[DFT-PBEsol] Rb2SbCl6 (Fm-3m): cell volume (Z = 4) = 1024 Å³
[BLYP] defect chalcopyrite ZnGa₂S₄: cell volume = 322.7 Å³, number of atoms in the cell = 14